Calculated properties

HSE06 hybrid DFT gives orthorhombic GaN$_{4}$ScY$_{2}$ (Pmmm) a volume of 12.7 Å³ per atom.
r2SCAN+U gives monoclinic Cs$_{2}$F$_{7}$Np (C2/c) a volume of 18.6 Å³ per atom.